Computed values

| Formula | Space group | System | Theory | Remark | Result |
|---|---|---|---|---|---|
| trigonal SrZnCdF6 | P312 | - | r2SCAN meta-GGA | - | mean atomic volume 15.4 Å³ per atom |
| monoclinic Tl2In2Se3 | P21/c | (1 1 0) slab | r2SCAN+rVV10 | - | surface energy γ 0.45 J/m² |
| RaMg2S3 | Immm | - | r2SCAN with spin–orbit coupling | - | spin-splitting energy ΔE (VB) 0.00 meV; coefficient α of the SOC-induced valence-band spin splitting 0.00 eV Å; magnitude of the conduction-band spin splitting 0.00 meV; linear spin-splitting coefficient of the conduction band 0.00 eV Å |
| rhombohedral Y4MgAg2Au | R-3m | - | r2SCAN meta-GGA | - | unscreened Drude plasma energy 3.68 eV; smallest principal Drude plasma energy ħω_p 3.38 eV; lowest plasmon energy 11.36 eV; plasmonic quality factor −ε_1/ε_2 at 633 nm 0.22; percentage of solar radiation absorbed by an opaque slab 42 %; fraction of daylight transmitted by a 10-nm-thick film 39 % |
| zinc-blende SiGe | - | O(i)-F(i) pair, an ordered alloy | HSE06 hybrid DFT | F_i can rearrange into a lower defect | binding energy E_b (positive = bound) for Fermi level in the middle of the gap 0.60 eV; binding energy E_b (positive = bound) for Fermi level at the conduction band minimum 0.60 eV; binding energy E_b (positive = bound) for neutral pair from neutral constituents 0.80 eV |
| monoclinic K2ScPaTe4 | P2/m | - | HSE06 hybrid DFT | - | computed E_g 0.00 eV |
| trigonal Zr3CrSe8 | P-3m1 | - | HSE06 hybrid DFT | - | computed E_g 0.00 eV |
| orthorhombic GeAs2 (germanium diarsenide) | Pbam | electron transport | r2SCAN with spin–orbit coupling | The undoped crystal's own electrons and holes change the coefficient by 10 μV/K or more up to 10¹⁸ per cm³ at 900 K, and the second set's often at heavier doping and lower temperature too. Those values hang on the gap, and on giving electrons and holes the same relaxation time. r2SCAN usually makes a gap too narrow. HSE06 gives these bands a gap of 1.24 eV | S at carrier concentration 1e+18 cm⁻³ and T = 600 K -546 μV/K; S at carrier concentration 1e+19 cm⁻³ and T = 600 K -355 μV/K; S at carrier concentration 1e+20 cm⁻³ and T = 600 K -198 μV/K; S at carrier concentration 1e+21 cm⁻³ and T = 600 K -83 μV/K |
| orthorhombic La3CS2 | Fddd | - | r2SCAN meta-GGA | - | electric field gradient (EFG) V_zz at carbon nuclei 0.18 ×10²¹ V/m²; C-site field-gradient asymmetry parameter 0.01 |
| FeRh4CuAl2 | P4/mmm | - | r2SCAN meta-GGA | - | CIE L* 80; a* value 0.00; b* value 2; C* 2 |
| tetragonal Ti4TaAl3 | P4/mmm | - | r2SCAN meta-GGA | - | Im ε_inter at ħω = 3 eV 15; Im ε_inter at ħω = 5 eV 7.6 |
| triclinic C10H8BrNO2 | P-1 | - | HSE06 hybrid DFT | - | computed E_g 3.78 eV |